DFT results

- Ca2 O10 Si1 Sn1 Ti2 (space group C2, monoclinic), (010) plane strained biaxially by +2.25%: HSE06+BSE binding energy of the first direct exciton 0.901 eV, energy of the lowest optically active exciton 3.584 eV, BSE refractive index at 589 nm 2.209
- C2 Ca1 O6 Zn1 (space group R-3, rhombohedral): G0W0+BSE binding energy of the first direct exciton 2.465 eV, energy of the lowest optically active exciton 6.585 eV, BSE refractive index at 589 nm 1.756; vs experimental value: refractive index = 1.55 (minrecordite, at 589 nm, along c)
- N6 Zn1 (space group C2, monoclinic): HSE06+BSE binding energy of the first direct exciton 2.384 eV, energy of the lowest optically active exciton 4.292 eV, BSE refractive index at 589 nm 1.848
- boron nitride (BN) (space group Fmm2, orthorhombic), applied [100]–[010] shear of +3%: HSE06+BSE (remark: doubtful: the k-points may have missed a band edge, or a crossing of bands) binding energy of the first direct exciton 0.730 eV; vs experimental value: unstrained BN (hexagonal, P63/mmc): exciton binding energy = 150 meV (approximate)